First-principles data

When CaCu2Si2Y [P-3m1, No. 164] is calculated with r2SCAN, the real part ε1 of the complex permittivity for 633 nm light is -9.2 and the dielectric loss factor ε″ at 633 nm wavelength is 13.

When Ca2Ga3GePt2 [Cm, No. 8] is calculated with r2SCAN, the real part ε1 of the complex permittivity for 633 nm light is -2.2 and the dielectric loss factor ε″ at 633 nm wavelength is 16.

We ran r2SCAN on HfPt7Si2 [I4/mmm, No. 139] and found that its real part ε1 of the complex permittivity for 633 nm light is 12 and its dielectric loss factor ε″ at 633 nm wavelength is 27.

We ran r2SCAN on TaZr8 [I4/mmm, No. 139] and found that its real part ε1 of the complex permittivity for 633 nm light is -6.0 and its dielectric loss factor ε″ at 633 nm wavelength is 18.

When CGa2NV4 [P-3m1, No. 164] is calculated with r2SCAN, the real part ε1 of the complex permittivity for 633 nm light is 10 and the dielectric loss factor ε″ at 633 nm wavelength is 20.

We ran r2SCAN on Pd4Pt4Ga [I4/mmm] and found that its real part ε1 of the complex permittivity for 633 nm light is -16 and its dielectric loss factor ε″ at 633 nm wavelength is 18.

When BaNi3Sb2 [C2/m, No. 12] is calculated with r2SCAN, the real part ε1 of the complex permittivity for 633 nm light is 0.55 and the dielectric loss factor ε″ at 633 nm wavelength is 11.

When AlPt2ScSr [I-4m2, No. 119] is calculated with r2SCAN, the real part ε1 of the complex permittivity for 633 nm light is -0.46 and the dielectric loss factor ε″ at 633 nm wavelength is 12.

We ran r2SCAN on ScPdGa [P63/mmc] and found that its real part ε1 of the complex permittivity for 633 nm light is -2.2 and its dielectric loss factor ε″ at 633 nm wavelength is 16.

We ran r2SCAN on PdPtZn2 [P4/mmm, No. 123] and found that its real part ε1 of the complex permittivity for 633 nm light is -5.6 and its dielectric loss factor ε″ at 633 nm wavelength is 13.

When O12SeTl6 [R-3, No. 148] is calculated with r2SCAN, the real part ε1 of the complex permittivity for 633 nm light is 6.4 and the dielectric loss factor ε″ at 633 nm wavelength is 2.1.

We ran r2SCAN on Al4Pd2Zr3 [C2/m, No. 12] and found that its real part ε1 of the complex permittivity for 633 nm light is 1.4 and its dielectric loss factor ε″ at 633 nm wavelength is 20.

We ran r2SCAN on YPd4Si [Cmmm] and found that its real part ε1 of the complex permittivity for 633 nm light is -9.4 and its dielectric loss factor ε″ at 633 nm wavelength is 15.

We ran r2SCAN on Ag2Sn2Sr [I4/mmm, No. 139] and found that its real part ε1 of the complex permittivity for 633 nm light is 4.2 and its dielectric loss factor ε″ at 633 nm wavelength is 10.

We ran r2SCAN on Ag3Mg2Sr [Cmcm, No. 63] and found that its real part ε1 of the complex permittivity for 633 nm light is -16 and its dielectric loss factor ε″ at 633 nm wavelength is 9.2.

When GaPt3 [P4/mbm, No. 127] is calculated with r2SCAN, the real part ε1 of the complex permittivity for 633 nm light is 5.8 and the dielectric loss factor ε″ at 633 nm wavelength is 33.

We ran r2SCAN on Ca2MgPt2Ga3 [Cm] and found that its real part ε1 of the complex permittivity for 633 nm light is -5.9 and its dielectric loss factor ε″ at 633 nm wavelength is 11.

We ran r2SCAN on Mg5Pd4Al4 [I4/m] and found that its real part ε1 of the complex permittivity for 633 nm light is -13 and its dielectric loss factor ε″ at 633 nm wavelength is 17.

We ran r2SCAN on CuIr2Mg8 [C2/m, No. 12] and found that its real part ε1 of the complex permittivity for 633 nm light is -6.7 and its dielectric loss factor ε″ at 633 nm wavelength is 18.

We ran r2SCAN on ScNiSi2 [Cmcm] and found that its real part ε1 of the complex permittivity for 633 nm light is 6.7 and its dielectric loss factor ε″ at 633 nm wavelength is 17.

When AuCu3-type Sn3Y [Pm-3m, No. 221] is calculated with r2SCAN, the real part ε1 of the complex permittivity for 633 nm light is -18 and the dielectric loss factor ε″ at 633 nm wavelength is 24.

When Ag5Mg4Pd [C2/m, No. 12] is calculated with r2SCAN, the real part ε1 of the complex permittivity for 633 nm light is -14 and the dielectric loss factor ε″ at 633 nm wavelength is 4.1.

We ran r2SCAN on ScPd5In4 [P4/mmm] and found that its real part ε1 of the complex permittivity for 633 nm light is -4.3 and its dielectric loss factor ε″ at 633 nm wavelength is 11.

When Co3Ir [Pmmm, No. 47] is calculated with r2SCAN, the real part ε1 of the complex permittivity for 633 nm light is -8.3 and the dielectric loss factor ε″ at 633 nm wavelength is 26.